Simulation summary

Pb3Sn [P63/mmc] by isotropic Eliashberg theory in PBEsol → superconducting temperature by isotropic Eliashberg theory 5.5 K
cubic Cu₃TiSe₄ [P4̄3m, No. 215] by isotropic Eliashberg theory in r²SCAN → superconducting temperature by isotropic Eliashberg theory 1.5 K